DFT results

compound & space group & measured & method & remark & result \\
\hline
Cu₃RuF₈ & P2₁ & - & r2SCAN+U & - & energy of formation -1.73 eV per atom \\
SiC$_2$N$_4$(111) [Pn$\bar{3}$m]/ZrO$_2$(111) [Fm$\bar{3}$m] interface & - & - & r2SCAN+rVV10 & - & shortest distance across 1.62 Å \\
Cs2UBr6 & Fm-3m & - & r2SCAN+U & - & shear modulus 5.3 GPa; Young's modulus 13.6 GPa; Poisson ratio 0.29; density 4.62 g/cm³; hydrostatic bulk modulus 10.7 GPa; universal anisotropy index 0.54 \\
InOCl & Pmmn, no. 59 & - & r2SCAN+rVV10 & - & energy of formation -1.72 eV per atom \\
YbCdTiSbO7 & Imma & - & DFT (r2SCAN) & - & energy above hull 0.0 meV/atom; cohesive energy 5.26 eV/atom; density 7.15 g/cm³; formation energy with spin-orbit coupling -2.515 eV/atom \\
C9H6N2O & P-1 & - & r2SCAN+rVV10 & - & mean electron mass 26.00 electron masses \\
a-Ge$_{0.3}$Sb$_{0.1}$Se$_{0.6}$ & - & - & r2SCAN with HSE06's shift & a learned potential made the glass & refractive index at 1550 nm 2.957 \\
ordered ScPd$_4$ZnIn$_{0.5}$Ga$_{1.5}$ & Immm, no. 71 & - & MACE-MPA-0 (machine-learned potential) & doubtful: it relaxed to a cell whose proportions differ from the given one's by over 8% & energy of formation -0.68 eV per atom \\
Hf$_2$MnCo$_3$ & R$\bar{3}$m, no. 166 & - & DFT (r2SCAN) & - & elastic constant (C11) 292 GPa; elastic constant (C12) 109 GPa; elastic constant (C13) 96.2 GPa; elastic constant (C33) 271 GPa; elastic constant (C44) 66.7 GPa; elastic constant (C14) 21.6 GPa \\
La$_3$CTe & Pnma, no. 62 & - & r2SCAN+rVV10 & - & volume 27.7 Å³ per atom \\
Hf on Si(110) & - & Hf on Si: Schottky barrier for electrons 0.58 eV (300 K, n-type; average where reported values spread), Schottky barrier for holes 0.69 eV (p-type Si, polycrystalline metal, photoresponse) & r2SCAN with HSE06 band edges & - & electron barrier 0.32 eV; hole barrier 0.80 eV \\
Cs$_2$TeI$_4$Br$_2$ & I4/mmm, no. 139 & - & r2SCAN+rVV10 & - & electrons per atom (filled shells, Cs 5p) 6.0; band centre from the valence band top (filled shells, Cs 5p) -7.38 eV; electrons per atom (filled shells, Te 5s) 2.0; band centre from the valence band top (filled shells, Te 5s) -11.18 eV; electrons per atom (filled shells, Te 5p) 3.1; electrons per atom (filled shells, I 5p) 5.4 \\
La$_2$PdAl$_7$ & P$\bar{4}$m2, no. 115 & - & DFT (r2SCAN) & - & volume 20.7 Å³ per atom \\
Zr$_4$Rh$_3$Ge & Pm, no. 6 & - & DFT (r2SCAN) & - & permittivity at 633 nm (ε1) 2.2; permittivity at 633 nm (ε2) 24 \\
antiperovskite Ca$_3$SnO & Pm$\bar{3}$m, no. 221 & - & DFT (r2SCAN) & - & vibrational free energy (50 K) 35 meV/atom; vibrational free energy (100 K) 32 meV/atom; vibrational free energy (200 K) 16 meV/atom; vibrational free energy (298 K) -11 meV/atom; vibrational free energy (600 K) -136 meV/atom; vibrational free energy (1000 K) -360 meV/atom \\
C$_3$H$_9$N$_9$O & P2$_1$, no. 4 & - & r2SCAN+rVV10 & - & mean electron mass 5.40 electron masses \\